Simulation summary

- β-zirconium monosilicide: SevenNet-l3i5 (machine-learned potential) cell volume V (8 atoms) 142.7 Å³
- magnesium orthotitanate in P-3m1: rigid-ion Morse (force field) unit cell volume 165.1 Å³, number of atoms in the cell 14, volume per atom 11.79 Å³
- Zn4SeTe3 in Cmmm: GGA-PBEsol cell volume 345.2 Å³, number of formula units Z 2
- LaSi2NbO8 in I-4m2: LDA unit cell volume (24 atoms) 276.1 Å³
- Zr2Ti3RuN6 in C2/m: r2SCAN+D3(BJ) volume of the conventional unit cell 248.3 Å³, number of formula units Z 2
- FeC2N4H2 in Pnnm: r²SCAN volume of the unit cell (Z = 2) 192.1 Å³
- Na2AgAsO4 in I-4: HSE volume of the conventional unit cell 228.8 Å³, number of atoms in the cell 16
- YbMn2Sb2 in P-3m1: PET-OMat-S (machine-learned potential) unit-cell volume 118.5 Å³, number of formula units Z 1
- Ti2Sn3 in Cmce: r²SCAN conventional cell volume (40 atoms) 837.6 Å³
- MoRu3Cu2 in P4/mmm: HSE cell volume V (Z = 1) 79.81 Å³, volume per atom 13.30 Å³
- copper(I) bromide in Pnma: HSE06+D3 unit cell volume 169.0 Å³, number of formula units Z 4, volume per atom 21.13 Å³
- Sr2TiFeO6 in P4/mmm: PET-OMat-S (machine-learned potential) unit cell volume (Z = 1) 121.2 Å³, volume per atom 12.12 Å³
- Al5P2As3 in I-4m2: GFN1-xTB (tight binding) unit-cell volume 430.6 Å³, number of formula units Z 2, volume per atom 21.53 Å³
- rhodium: PET-OMAD-S (machine-learned potential) unit cell volume 53.91 Å³, number of atoms in the cell 4
- RuCoAgAl in F-43m: r²SCAN cell volume V (16 atoms) 224.6 Å³, volume per atom 14.04 Å³
- Ni3Ir in Pm-3m: SevenNet-l3i5 (machine-learned potential) volume of the conventional unit cell 46.59 Å³, number of formula units Z 1
- In2Al3N2Sb3 in R3m: HSE unit-cell volume (hexagonal axes) 689.4 Å³, number of formula units Z 3
- KH2PO3S in Cm: optB88-vdW volume of the conventional unit cell (16 atoms) 222.9 Å³
- ordered W0.75Mo0.25O3 in P4/mmm: LAK conventional cell volume (16 atoms) 222.8 Å³
- Fe2NiGa in P42/mmc: GGA-PBE unit-cell volume (8 atoms) 95.52 Å³
- Al6Ga2Te2Se3S3 in P3m1: PBE+D3(BJ) unit cell volume 394.6 Å³, number of formula units Z 1
- SnWMoS6 in Cm: MACE-MPA-0+D3(BJ) (machine-learned potential) volume of the unit cell 351.8 Å³, number of atoms in the cell 18, volume per atom 19.54 Å³
- Cr3CuN in Pm-3m: GGA-PBEsol unit-cell volume 52.42 Å³, number of formula units Z 1, volume per atom 10.48 Å³
- ordered CdS0.4Se0.4Te0.2 in I-4m2: SevenNet-0 (machine-learned potential) unit-cell volume 591.1 Å³, number of atoms in the cell 20